Computed values

compound; space group; system; method; remark; top zone-centre optical mode [cm-1]
Pt4S3Se5; P3m1; +3% biaxial strain in the (0001) plane, other dimensions held; r2SCAN+D3(BJ); without LO-TO splitting; 306
Mg₂HgZn₂Te₅; R3m; -; PBEsol; without LO-TO splitting; 282
Hf5Te4; I4/m; -; r2SCAN; without LO-TO splitting; 178
Pb₂ZrHfO₆; R3m; -; r2SCAN; without LO-TO splitting; 805
Ba2ZnTe2F2; P-4m2; -; r2SCAN+rVV10; without LO-TO splitting; 264
ruthenium monosilicide; Pnma; at the lattice parameters of NiSi; PBEsol; without LO-TO splitting; 476
C14 Laves phase LuRe₂; -; -; r2SCAN; without LO-TO splitting; 233
Hg₂Br₃I; Cm; -; SevenNet-l3i5+D3(BJ) (machine-learned potential); without LO-TO splitting; 217
calcium metaphosphate; P2₁/c; -; r2SCAN; without LO-TO splitting; 1313
In₂B₂N₂SbAs; Cm; -; PBEsol; without LO-TO splitting; 878
barium metavanadate; C222; -; r2SCAN; without LO-TO splitting; 1001
LiCu₂BiS₄; I4̄2m; -; HSE12; without LO-TO splitting; 382
NbAuAl2; P4/mmm; -; optB88-vdW; without LO-TO splitting; 309
CuBrCl; P2₁/m; at the lattice parameters of AgBrCl; rVV10; without LO-TO splitting; 238
CrB-type yttrium monosilicide; Cmcm; -; PET-OMat-S (machine-learned potential); without LO-TO splitting; 334
V₃N; P6₃22; -; PET-OMat-S (machine-learned potential); without LO-TO splitting; 666
Heusler ScCu₂In; -; -; PET-OMAD-S (machine-learned potential); without LO-TO splitting; 234
Ba₂NiPtO₆; P3̄m1; -; r2SCAN+U; without LO-TO splitting; 635
KFe(CO)₃(CN)₃; R3̄; -; r2SCAN+rVV10; without LO-TO splitting; 2230
BaAgAuF₆; C2; strained +4.5% in shear between [001] and [010]; r2SCAN; without LO-TO splitting; 600
MoNi₂Al; P4/mmm; -; PBEsol; without LO-TO splitting; 333
Mn₂BiS; R3̄m; -; PBEsol; without LO-TO splitting; 318
tin monotelluride; Pnma; -; r2SCAN; without LO-TO splitting; 145
NiB4O7; Cmcm; -; r2SCAN+U; without LO-TO splitting; 1182